Simulation summary

formula, symmetry, functional, volume [Å³/atom]
MoWSi2C4, "P3m1, No. 156", HSE06, 11.4